Simulation summary

When ZrTa₃Al₂ (Fmm2) (at the lattice parameters of ZrTa₃Ga₂) is calculated with DFT-r2SCAN, the mean density of states in a window of roughly ±0.2 eV centred on EF is 0.446 states/eV per atom.
We ran DFT-PBEsol on HfZrAsP (R3m) and found that its mean density of states in a window of roughly ±0.2 eV centred on EF is 0.152 states/eV per atom and its mean Fermi speed is 3.602 10⁵ m/s.
We ran HSEsol on WTa₅Al₂ (P4̄m2) and found that its mean density of states in a window of roughly ±0.2 eV centred on EF is 1.097 states/eV per atom.
We ran BEEF-vdW on InAg2Bi (Pmmn) (remark: doubtful: it relaxed to a cell whose proportions differ from the given one's by over 8%) and found that its mean density of states in a window of roughly ±0.2 eV centred on EF is 0.399 states/eV per atom.
When Ta3Mo5 (Amm2) is calculated with DFT-PBEsol, the mean density of states in a window of roughly ±0.2 eV centred on EF is 0.543 states/eV per atom, the modulus of rigidity (Hill average) is 103.5 GPa, the Young's modulus (Voigt–Reuss–Hill average) is 273.4 GPa, the Voigt-Reuss-Hill Poisson ratio ν_VRH is 0.321, the longitudinal sound velocity vl (polycrystalline) is 5.450 km/s and the transverse elastic wave velocity in the polycrystal is 2.801 km/s.
We ran r²SCAN+SOC on HfMoSi₂C₄ (P3m1) (-1% (0001) biaxial strain) (remark: doubtful: the average over energy may be far from the value at the Fermi level itself, and can even change the other way) and found that its mean density of states in a window of roughly ±0.2 eV centred on EF is 0.363 states/eV per atom.
We ran SOGGA on a (112̄0) slab of LaRhGa (P6₃/mmc) (d_slab = 4.4 Å) (remark: doubtful) and found that its mean density of states in a window of roughly ±0.2 eV centred on EF is 0.665 states/eV per atom.
When iron disilicide (Fm3̄m) is calculated with DFT (LDA), the mean density of states in a window of roughly ±0.2 eV centred on EF is 0.846 states/eV per atom and the mean Fermi speed is 4.274 10⁵ m/s.